DFT results

At the DFT (r2SCAN) level, Li3OsO4 (space group P2/c) shows a ρ of 6.33 g/cm^3, a formation energy with respect to competing phases of -37 meV per atom and a cohesion energy of 4.82 eV per atom.
At the r²SCAN+rVV10 level, KYb3Si5 (space group Cmcm) shows a ρ of 5.79 g/cm^3, a formation energy with respect to competing phases of 53 meV per atom, a cohesion energy of 4.05 eV per atom and a DOS(E_F) of 0.58 per eV per atom.